ZnAlAsS (R3m) was studied in DFT-HSE06, where its volume of the conventional unit cell (hexagonal axes) equals 257.9 Å³, its number of formula units Z equals 3 and its volume per atom equals 21.49 Å³.